First-principles data

We ran MS1 on trigonal Pt₂Zn₂Sn (space group P3̄m1) and found that its unit cell volume is 86.96 Å³ and its number of formula units Z is 1. When Hg2In4Pb3 (space group P-3m1) is calculated with r2SCAN meta-GGA, the volume of the conventional unit cell (9 atoms) is 251.5 Å³. We ran Tersoff (force field) on lonsdaleite germanium and found that its volume of the unit cell (4 atoms) is 90.51 Å³. We ran r2SCAN+D3(BJ) on trigonal HfAs₂O₆F₂ (space group P3̄m1) and found that its volume of the conventional unit cell (Z = 1) is 162.1 Å³ and its volume per atom is 14.74 Å³.